Simulation summary

- Cs3O12Pa4 (space group No. 229): DFT-r2SCAN volume of the unit cell (38 atoms) 675.6 Å³